La-Mg-Ir compound LaMg5Ir2 [Immm, No. 71] by DFT (r2SCAN) → unit cell volume (Z = 2) 339.4 Å³, volume per atom 21.21 Å³
barium manganese zinc fluoride BaMnZnF6 [P312, No. 149] by DFT (PBEsol) → unit cell volume (9 atoms) 144.0 Å³
SrSiF6 [R-3, No. 148] by DFT (PBE) → unit cell volume (hexagonal axes) 406.3 Å³, number of formula units Z 3
Cu-Sn compound Cu3Sn [I4/mmm, No. 139] by DFT (PBEsol) → unit cell volume (Z = 2) 110.9 Å³
SnGe5N8 [Pm, No. 6] by SevenNet-l3i5 (machine-learned potential) → unit cell volume 187.8 Å³, number of formula units Z 1, volume per atom 13.41 Å³
Ta2Si3C5 [Cm, No. 8] by DFT (r2SCAN) → unit cell volume 236.8 Å³, number of atoms in the cell 20
francium palladium hydride Fr3PdH5 [P4/mbm, No. 127] by DFT (r2SCAN) → unit cell volume (18 atoms) 444.8 Å³
Mn2Co4InAl [R-3m] by DFT (PBE) → unit cell volume (hexagonal axes) 298.8 Å³, number of formula units Z 3, volume per atom 12.45 Å³
Heusler LuCu2In [Fm-3m] by SevenNet-0 (machine-learned potential) → unit cell volume 281.9 Å³, number of formula units Z 4
In2Ga2P3Bi [Cm, No. 8] by DFT (PBEsol) → unit cell volume (16 atoms) 403.6 Å³
nickel cobalt sulfide NiCoS4 [P21/c, No. 14] by DFT (r2SCAN) → unit cell volume 176.4 Å³, number of formula units Z 2
lanthanum tin telluride LaSnTe [I4/mmm, No. 139] by DFT (PBE) → unit cell volume 379.6 Å³, number of formula units Z 4
indium aluminum arsenide InAl3As4 [I4/mmm, No. 139] by MACE-MPA-0 (machine-learned potential) → unit cell volume 316.6 Å³, number of atoms in the cell 16, volume per atom 19.79 Å³
NaNi(SO4)F·2H2O [P21/m] by r2SCAN+U → unit cell volume 266.8 Å³, number of formula units Z 2
gallium oxide Ga2O3 [R3m, No. 160] by r2SCAN+rVV10 → unit cell volume (hexagonal axes) 164.4 Å³, number of formula units Z 3
Zr2Ta2Cu [I4/mmm] by DFT-LDA → unit cell volume 177.8 Å³, number of atoms in the cell 10